Simulation summary

r2SCAN+D4 run on rhombohedral boron monoselenide in R-3m finished: unit-cell volume (hexagonal axes) = 195.7 Å³, number of formula units Z = 6